Ca$_{3}$(SeO$_{4}$)(TeO$_{3}$)$_{2}$ (space group P2$_{1}$, no. 4) was studied in DFT-r2SCAN, where its highest phonon frequency equals 903 cm-1, its highest longitudinal phonon frequency at gamma equals 903 cm-1, its mean phonon frequency equals 345 cm-1, its Debye temperature of the mean phonon frequency equals 662 K, its widest phonon gap equals 200 cm-1 and its zero point energy equals 64.1 meV/atom.